1. ML antimonene contacted by zinc (10-10): r2SCAN+rVV10 VL shift on addition of the two-dimensional layer -0.152 eV